Within r2SCAN, 18H-SiC [P3m1, #156] is found to have a k²_max (thickness-shear mode) of 0.0 %, a highest transverse thin-film piezoelectric coefficient e_31,f of 0.04 C m⁻² and a maximum harvesting FOM (e_31,f)²/(ε_0ε_r) of 0.01 GPa.
Within r²SCAN+rVV10 and r²SCAN, CdIn2Se4 [P-42m] is found to have a k²_max (thickness-shear mode) of 3.1 %, a highest transverse thin-film piezoelectric coefficient e_31,f of 0.28 C m⁻² and a maximum harvesting FOM (e_31,f)²/(ε_0ε_r) of 0.9 GPa.
MgCd2S3 [Imm2] was studied in r2SCAN, where its k²_max (thickness-shear mode) equals 4.6 %, its highest transverse thin-film piezoelectric coefficient e_31,f equals 0.34 C m⁻² and its maximum harvesting FOM (e_31,f)²/(ε_0ε_r) equals 1.6 GPa.